First-principles data

| Compound | Symmetry | System | expt. | Theory | Remark | Sommerfeld coefficient [mJ/(mol K²)] |
|---|---|---|---|---|---|---|
| Nb | Fddd | at 9 GPa | Nb (bcc, Im-3m) at ambient pressure: Sommerfeld coefficient 7.79 mJ/(mol K²) | PBEsol+DMFT | - | 2.703 |
| Pt7Ti | P-6m2 | - | - | PBEsol+DMFT | - | 25.584 |
| IrCo4Ti | F-43m | - | - | PBEsol+DMFT | - | 94.74 |
| AuVSe2 | R-3m | at 15 GPa | - | PBEsol+DMFT | - | 5.024 |
| HfVSe4 | P21/m | - | - | PBEsol+DMFT | - | 25.410 |
| ZrTi3C4 | P-6m2 | - | - | PBEsol+DMFT | - | 2.808 |
| L12 Ir3Nb | - | +0.75% biaxial strain in the (001) plane | - | PBEsol+DMFT | - | 3.556 |
| AgNi5 | P4/mmm | - | - | PBEsol+DMFT | - | 128.28 |
| (001)-oriented Al8Co2Fe surface | Immm | 5.3 Å film | - | PBEsol+DMFT | not the ground state | 19.06 |
| Ag4NbHf3Ge8 | I4mm | - | - | PBEsol+DMFT | - | 10.75 |
| HfNbSnS6 | P312 | - | - | PBEsol+DMFT | - | 5.238 |
| Ru2O3 | Immm | - | - | PBEsol+DMFT | - | 19.505 |
| Al5Cu2Ni2Ru | Amm2 | - | - | PBEsol+DMFT | - | 7.26 |
| Sn2MoS4Se2 | C2/m | -2% biaxial strain in the (001) plane | - | PBEsol+DMFT | - | 52.848 |
| FeMoTa2 | Fm-3m | - | - | PBEsol+DMFT | - | 4.668 |
| Al2Ga2Co3 | R-3m | - | - | PBEsol+DMFT | - | 19.971 |